Simulation summary

We ran HISS on TaW3S2Se6 (Pm) and found that its DOS near EF (about ±0.4 eV) is 0.169 states/eV per atom.